DFT results

DFT-PBEsol run on β-Pd₃Mg (Pm3̄m) finished: cell volume (4 atoms) = 59.71 Å³, volume per atom = 14.93 Å³
DFT-r2SCAN run on Rh5TlAl4 (P4/mmm) finished: cell volume = 141.5 Å³, number of formula units Z = 1
DFT-HSE06 run on orthorhombic sodium barium oxide Na₂Ba₂O (Ibam) finished: cell volume = 889.0 Å³, number of formula units Z = 4
DFT-r2SCAN run on tetragonal SrScGa intermetallic (P4/nmm) finished: cell volume (Z = 2) = 168.2 Å³
DFT-r2SCAN run on HfNb3Ag4Ge8 (I4mm) finished: cell volume = 545.0 Å³, number of atoms in the cell = 32, volume per atom = 17.03 Å³
DFT-r2SCAN run on monoclinic lithium tin sulfide Li₂SnS₃ (C2/m) finished: cell volume (24 atoms) = 438.5 Å³
r2SCAN+rVV10 run on In4Te2S (Pnnm) finished: cell volume (28 atoms) = 845.3 Å³
CHGNet 0.3.0 (machine-learned potential) run on cadmium(II) telluride finished: cell volume = 292.1 Å³, number of atoms in the cell = 8
DFT-HSE06 run on hexagonal sodium strontium antimonide NaSrSb (P6₃/mmc) finished: cell volume (6 atoms) = 190.7 Å³
DFT-r2SCAN run on LiAg2TaSe4 (I-4) finished: cell volume (Z = 2) = 416.6 Å³
DFT-r2SCAN run on orthorhombic CaAuIn intermetallic (Pnma) finished: cell volume = 286.8 Å³, number of atoms in the cell = 12
DFT-PBE run on MnP-type PdSi (Pnma) finished: cell volume = 121.2 Å³, number of atoms in the cell = 8